Calculated properties

When Lu3O4 (P-1) is calculated with r2SCAN+rVV10, the magnetic moment is 0.00 μB/formula unit.
When YHTe (P63/mmc) is calculated with GGA-PBE, the magnetic moment is 0.00 μB/formula unit.
When Mg3Cr2Si3O12 (Ia-3d) is calculated with r2SCAN+U, the magnetic moment is 0.00 μB/formula unit.
We ran r²SCAN on Ti2Ni (Fd-3m) (remark: the magnetic order is undecided) and found that its magnetic moment is 0.27 μB/formula unit.
When FeCo6 (R-3m) is calculated with r²SCAN, the magnetic moment is 14.37 μB/formula unit.
We ran vdW-DF-cx on SrCrF6 (R-3) and found that its magnetic moment is 2.0 μB/formula unit.
When LaY2Co4Ga2 (C2/m) is calculated with r²SCAN, the magnetic moment is 5.11 μB/formula unit.
We ran r²SCAN on K3Li2ScF9 (P-3m1) and found that its magnetic moment is 1.00 μB/formula unit.
We ran r2SCAN+rVV10 on Y2ScNi2Bi5 (Pm) and found that its magnetic moment is 0.00 μB/formula unit.
When Ba2ReO5(CN) (Pm) is calculated with r2SCAN+rVV10, the magnetic moment is 0.00 μB/formula unit.
When Ba5CuC2O2 (Cm) is calculated with r²SCAN (remark: the magnetic order is undecided), the magnetic moment is 0.19 μB/formula unit.
When Na3Fe2O6 (C2/m) is calculated with r²SCAN (remark: the magnetic order is undecided), the magnetic moment is 0.00 μB/formula unit.
We ran r²SCAN on MnFe2Pd (P4/mmm) and found that its magnetic moment is 7.4 μB/formula unit.
We ran r²SCAN on Sm2Ge2O7 (C2/m) (remark: 4f moments left out) and found that its magnetic moment is 0.00 μB/formula unit.
We ran r²SCAN on L12 FePd3 (Pm-3m) and found that its magnetic moment is 4.45 μB/formula unit.
We ran r²SCAN on sodium manganese(III) oxide (NaMnO2) (I-42d) and found that its magnetic moment is 0.00 μB/formula unit.
When triclinic bismuth orthotantalate is calculated with r²SCAN, the magnetic moment is 0.00 μB/formula unit.
We ran HSE on NpB2C (R-3m) (remark: other calculations of this phase find no net moment) and found that its magnetic moment is 3.25 μB/formula unit.
We ran r2SCAN+rVV10 on Rb2KCd7TlIn3Sb13 (Cm) and found that its magnetic moment is 0.00 μB/formula unit.
We ran r2SCAN+rVV10 on Rb2Ca2Si3O9 (Pc) and found that its magnetic moment is 0.00 μB/formula unit.
We ran r²SCAN on RhCo4Ag (P-6) (remark: another spin order may be lower) and found that its magnetic moment is 8.45 μB/formula unit.
We ran GGA-PBEsol on neodymium oxysulphide (Nd2O2S) (P-3m1) (remark: other calculations of this phase find no net moment) and found that its magnetic moment is 6.0 μB/formula unit.
When RbLuTe2 (R-3m) is calculated with r²SCAN, the magnetic moment is 0.00 μB/formula unit.
We ran r²SCAN on TlYbZnCl7 (P-1) (remark: the magnetic order is undecided) and found that its magnetic moment is 0.01 μB/formula unit.
When Eu2MgIn (Fm-3m) is calculated with r²SCAN, the magnetic moment is 0.00 μB/formula unit.
When titanyl fluoride (TiOF2) (Pm) is calculated with HSE, the magnetic moment is 0.00 μB/formula unit.
We ran r²SCAN on iron tetraphosphide (FeP4) (C2221) and found that its magnetic moment is 0.00 μB/formula unit.
When MnCu5As (P4/mmm) is calculated with SCAN+rVV10 (remark: another spin order may be lower), the magnetic moment is 4.50 μB/formula unit.
When Zr4O5N2 (Amm2) is calculated with r²SCAN, the magnetic moment is 0.00 μB/formula unit.
We ran r2SCAN-L on Sr2Au2CoO2Se2 (I4/mmm) (remark: another spin order may be lower) and found that its magnetic moment is 2.35 μB/formula unit.
We ran r2SCAN-L on VMnFeMg (P4/nmm) (remark: doubtful; another spin order may be lower) and found that its magnetic moment is 3.82 μB/formula unit.
We ran r²SCAN on wurtzite gallium mononitride and found that its magnetic moment is 0.00 μB/formula unit.